{"compound": "trigonal Sc2In4O9", "space_group": "P-3c1", "system": "substitutional Mg impurity at the Sc site", "method": "r2SCAN with HSE06 band edges", "remark": "further charges may be stable", "zero-phonon energy for electron capture at a centre of charge 0 [eV]": 3.12, "lattice reorganization energy λ (e⁻ capture, initial q = 0) [eV]": 1.06, "average vibrational quantum for electron capture by a centre of charge 0 [meV]": 49, "lower limit of the Huang-Rhys parameter for electron capture at q = 0": 21.3, "classical energy barrier to non-radiative electron capture by the defect in charge state 0 [eV]": 1.01, "emission peak energy for radiative electron capture in charge state 0 [eV]": 2.06}
{"compound": "ZnTe (zinc telluride)", "system": "Ta interstitial", "method": "r2SCAN+rVV10 with HSE06 band edges", "ZPL (h⁺ capture at q = +1) [eV]": 1.25, "reorganization energy for hole capture by the q = +1 defect [eV]": 0.25, "average vibrational quantum for hole capture by a center of charge +1 [meV]": 17, "lower bound on the Huang–Rhys factor S for hole capture in charge state +1": 14.9, "classical nonradiative hole-trapping barrier (defect charge +1 before capture) [eV]": 1.00, "luminescence peak if a centre of charge +1 captures a hole radiatively [eV]": 1.00}
{"compound": "chalcopyrite GaSb0.5As0.5", "system": "H interstitial", "method": "r2SCAN+rVV10 with HSE06 band edges", "ZPL (h⁺ capture at q = 0) [eV]": 0.88, "reorganization energy for hole capture by the q = 0 defect [eV]": 0.33, "average vibrational quantum for hole capture by a center of charge 0 [meV]": 124, "classical nonradiative hole-trapping barrier (defect charge 0 before capture) [eV]": 0.23, "luminescence peak if a centre of charge 0 captures a hole radiatively [eV]": 0.55, "free-to-bound emission linewidth at room temperature (hole capture in charge state 0) [eV]": 0.48}
{"compound": "wolframite-type gallium tantalate", "space_group": "P2/c", "system": "H interstitial", "method": "HSE06 hybrid DFT", "remark": "further charges may be stable", "ZPL (h⁺ capture at q = 0) [eV]": 4.84, "reorganization energy for hole capture by the q = 0 defect [eV]": 1.15, "average vibrational quantum for hole capture by a center of charge 0 [meV]": 70, "lower bound on the Huang–Rhys factor S for hole capture in charge state 0": 16.4, "classical nonradiative hole-trapping barrier (defect charge 0 before capture) [eV]": 2.96, "luminescence peak if a centre of charge 0 captures a hole radiatively [eV]": 3.69}
{"compound": "tetragonal ordered MgSn0.5Si0.5As2", "space_group": "I-4", "system": "Si monovacancy", "method": "r2SCAN+rVV10 with HSE06 band edges", "ZPL (h⁺ capture at q = -2) [eV]": 1.35, "reorganization energy for hole capture by the q = -2 defect [eV]": 0.64, "luminescence peak if a centre of charge -2 captures a hole radiatively [eV]": 0.71, "free-to-bound emission linewidth at room temperature (hole capture in charge state -2) [eV]": 0.43}
{"compound": "tetragonal Ba2ZnN2", "space_group": "I4/mmm", "system": "substitutional C impurity at the N site", "method": "r2SCAN with HSE06 band edges", "ZPL (h⁺ capture at q = -1) [eV]": 0.93, "reorganization energy for hole capture by the q = -1 defect [eV]": 0.37, "average vibrational quantum for hole capture by a center of charge -1 [meV]": 44, "lower bound on the Huang–Rhys factor S for hole capture in charge state -1": 8.3, "luminescence peak if a centre of charge -1 captures a hole radiatively [eV]": 0.56}
{"compound": "monoclinic AgAuO2", "space_group": "P2_1/c", "system": "substitutional N impurity at the O site", "method": "r2SCAN with HSE06 band edges", "ZPL (h⁺ capture at q = -1) [eV]": 1.36, "reorganization energy for hole capture by the q = -1 defect [eV]": 0.15, "average vibrational quantum for hole capture by a center of charge -1 [meV]": 36, "lower bound on the Huang–Rhys factor S for hole capture in charge state -1": 4.0, "classical nonradiative hole-trapping barrier (defect charge -1 before capture) [eV]": 2.53, "luminescence peak if a centre of charge -1 captures a hole radiatively [eV]": 1.21}
{"compound": "trigonal BiSnSbO6", "space_group": "P-31c", "system": "O monovacancy", "method": "r2SCAN with HSE06 band edges", "remark": "further charges may be stable", "zero-phonon energy for electron capture at a centre of charge +2 [eV]": 1.74, "lattice reorganization energy λ (e⁻ capture, initial q = +2) [eV]": 1.27, "average vibrational quantum for electron capture by a centre of charge +2 [meV]": 39, "lower limit of the Huang-Rhys parameter for electron capture at q = +2": 32.7, "classical energy barrier to non-radiative electron capture by the defect in charge state +2 [eV]": 0.04}
{"compound": "tetragonal ordered Cd0.75Zn0.25Te", "space_group": "I-42m", "system": "substitutional Fe impurity at the Zn site", "method": "r2SCAN+rVV10 with HSE06 band edges", "zero-phonon energy for electron capture at a centre of charge +1 [eV]": 1.26, "lattice reorganization energy λ (e⁻ capture, initial q = +1) [eV]": 0.14, "emission peak energy for radiative electron capture in charge state +1 [eV]": 1.12, "spectral width of the emission at room temperature (e⁻ capture, initial q = +1) [eV]": 0.20}
{"compound": "monoclinic CaInF5", "space_group": "C2/c", "system": "In-on-Ca antisite defect", "method": "r2SCAN with HSE06 band edges", "ZPL (h⁺ capture at q = -1) [eV]": 5.53, "reorganization energy for hole capture by the q = -1 defect [eV]": 1.94, "average vibrational quantum for hole capture by a center of charge -1 [meV]": 38, "lower bound on the Huang–Rhys factor S for hole capture in charge state -1": 50.8, "classical nonradiative hole-trapping barrier (defect charge -1 before capture) [eV]": 1.66, "luminescence peak if a centre of charge -1 captures a hole radiatively [eV]": 3.59}
{"compound": "monoclinic Ca4Al2Si2O11", "space_group": "C2", "system": "substitutional Mg impurity at the Al site", "method": "r2SCAN with HSE06 band edges", "remark": "further charges may be stable", "zero-phonon energy for electron capture at a centre of charge 0 [eV]": 5.11, "lattice reorganization energy λ (e⁻ capture, initial q = 0) [eV]": 1.37, "average vibrational quantum for electron capture by a centre of charge 0 [meV]": 66, "lower limit of the Huang-Rhys parameter for electron capture at q = 0": 20.6, "classical energy barrier to non-radiative electron capture by the defect in charge state 0 [eV]": 2.54, "emission peak energy for radiative electron capture in charge state 0 [eV]": 3.74}
{"compound": "orthorhombic ordered W0.5Mo0.5O3", "space_group": "Amm2", "system": "O interstitial", "method": "r2SCAN with HSE06 band edges", "zero-phonon energy for electron capture at a centre of charge +1 [eV]": 1.40, "lattice reorganization energy λ (e⁻ capture, initial q = +1) [eV]": 1.39, "average vibrational quantum for electron capture by a centre of charge +1 [meV]": 52, "classical energy barrier to non-radiative electron capture by the defect in charge state +1 [eV]": 0.00}